Computed values

formula	symmetry	case	functional	result	measured
B4I2S3Se3	P6_3/m, hexagonal	ISPIN = 1	r2SCAN+rVV10	D_calc 3.30 g/cc; cohesive energy of the solid 4.03 eV/atom	-
Nb2O6Pb	C2/c, monoclinic	-	r²SCAN	D_calc 6.83 g/cc; signed distance to the hull of all other phases (positive above) -16 meV atom⁻¹; cohesive energy of the solid 6.24 eV/atom	Nb2O6Pb (changbaiite, R3m): density 6.48 g/cm³
KAu3S2	P63/mmc	-	r²SCAN	D_calc 5.80 g/cc; signed distance to the hull of all other phases (positive above) 93 meV atom⁻¹; cohesive energy of the solid 3.25 eV/atom	-
GaTi3	Pm-3m, cubic	-	r²SCAN	D_calc 5.51 g/cc; signed distance to the hull of all other phases (positive above) 14 meV atom⁻¹; DOS(EF) 0.88 per eV per atom	-
BaCuLaTe3	Cmcm, orthorhombic	-	GGA-PBE	D_calc 5.89 g/cc; signed distance to the hull of all other phases (positive above) -7 meV atom⁻¹; cohesive energy of the solid 4.13 eV/atom	-
Cu2S4SiSr	I-42m, tetragonal	-	r²SCAN	D_calc 3.90 g/cc; signed distance to the hull of all other phases (positive above) 24 meV atom⁻¹; cohesive energy of the solid 4.29 eV/atom	Cu2S4SiSr (trigonal): density 3.825 g/cm³ (from X-ray cell)
K3SSbSe3	Cmc2_1, orthorhombic	-	r2SCAN+rVV10	D_calc 3.43 g/cc; signed distance to the hull of all other phases (positive above) 1 meV atom⁻¹; cohesive energy of the solid 3.13 eV/atom	-
betaII-CoLi2O4Si	-	-	r2SCAN+U	D_calc 3.38 g/cc; signed distance to the hull of all other phases (positive above) -31 meV atom⁻¹	-
MnO4Tl2	Fddd, orthorhombic	-	r2SCAN+rVV10	D_calc 7.24 g/cc; cohesive energy of the solid 4.05 eV/atom; DOS(EF) 0.228 per eV per atom	-
LiTiN2	I-42d	-	r²SCAN	D_calc 2.72 g/cc; cohesive energy of the solid 4.72 eV/atom; DOS(EF) 0.50 per eV per atom	-
InLaRh	P-62m, hexagonal	-	GGA-PBEsol	D_calc 8.80 g/cc; DOS(EF) 0.83 per eV per atom	-
GaTh2	I4/mcm, tetragonal	-	GGA-PBE	D_calc 10.64 g/cc; signed distance to the hull of all other phases (positive above) -18 meV atom⁻¹; cohesive energy of the solid 5.43 eV/atom; DOS(EF) 0.97 per eV per atom	-
CeKO5RbTa	P4/nmm, tetragonal	-	r²SCAN	D_calc 5.63 g/cc; cohesive energy of the solid 6.00 eV/atom	-
FeIrO4	P2_1/c, monoclinic	-	r2SCAN+U	D_calc 8.16 g/cc; DOS(EF) 0.237 per eV per atom	-
OV	Pmmn, orthorhombic	-	r2SCAN+U+rVV10	D_calc 5.61 g/cc	OV (Fm-3m): density 5.758 g/cm³
CoLi2O4Rh	R-3m, rhombohedral	ISPIN = 1	r2SCAN+rVV10	D_calc 5.76 g/cc; cohesive energy of the solid 4.76 eV/atom	-
demicheleite-(Br) (BiBrS)	-	-	optB86b-vdW	D_calc 6.51 g/cc; signed distance to the hull of all other phases (positive above) -34 meV atom⁻¹	density 6.83 g/cm³ (298 K, X-ray)
Br6ClRb2W	I4_1/amd, tetragonal	-	r²SCAN	D_calc 4.00 g/cc; signed distance to the hull of all other phases (positive above) 58 meV atom⁻¹; cohesive energy of the solid 3.04 eV/atom	-
Hf2IrSi	Amm2, orthorhombic	-	rev-vdW-DF2	D_calc 13.38 g/cc; DOS(EF) 0.576 per eV per atom	-
Ag2F7Fe3O2	Ima2, orthorhombic	-	r2SCAN+U	D_calc 5.09 g/cc; signed distance to the hull of all other phases (positive above) 36 meV atom⁻¹	-
Ba2BiUO6	R-3	-	r²SCAN	D_calc 7.90 g/cc; signed distance to the hull of all other phases (positive above) 17 meV atom⁻¹; cohesive energy of the solid 5.78 eV/atom	-
rutile-type Br2Yb	-	-	r²SCAN	D_calc 5.49 g/cc; signed distance to the hull of all other phases (positive above) 19 meV atom⁻¹; cohesive energy of the solid 3.74 eV/atom	-
Cs3FeO5	I4/mcm, tetragonal	-	r2SCAN+U	D_calc 4.55 g/cc	-
MgPbRb2	Cmcm, orthorhombic	-	r²SCAN	D_calc 3.77 g/cc; cohesive energy of the solid 1.73 eV/atom	-
Co9Lu2Pt7	I4/mmm, tetragonal	-	GGA-PBEsol	D_calc 15.45 g/cc; DOS(EF) 0.97 per eV per atom	-
NiTeSe	C2/m	-	r²SCAN	D_calc 7.04 g/cc; signed distance to the hull of all other phases (positive above) 4 meV atom⁻¹; cohesive energy of the solid 3.42 eV/atom; DOS(EF) 0.47 per eV per atom	NiTeSe (kitkaite, P-3m1): density 7.22 g/cm³ (calculated from X-ray cell)
BaCdHSb	P-3m1, trigonal	-	r²SCAN	D_calc 5.84 g/cc; signed distance to the hull of all other phases (positive above) 14 meV atom⁻¹; cohesive energy of the solid 2.75 eV/atom	-
CaLi2O2	P-3m1, trigonal	-	r²SCAN	D_calc 2.74 g/cc; cohesive energy of the solid 4.63 eV/atom	-
Li5Sr2Ni2N4	I4/mmm	-	GGA-PBE	D_calc 3.08 g/cc; signed distance to the hull of all other phases (positive above) 25 meV atom⁻¹; cohesive energy of the solid 3.66 eV/atom; DOS(EF) 0.25 per eV per atom	-
CsInTe2	I4/mcm	-	r²SCAN	D_calc 5.15 g/cc; signed distance to the hull of all other phases (positive above) 14 meV atom⁻¹; cohesive energy of the solid 2.83 eV/atom	-
H4O4Pb	Fdd2, orthorhombic	-	r2SCAN+rVV10	D_calc 5.99 g/cc; signed distance to the hull of all other phases (positive above) 38 meV atom⁻¹; cohesive energy of the solid 3.67 eV/atom	-
U5As2S3	R-3m	-	r²SCAN	D_calc 10.26 g/cc; signed distance to the hull of all other phases (positive above) 16 meV atom⁻¹; cohesive energy of the solid 5.72 eV/atom; DOS(EF) 0.86 per eV per atom	-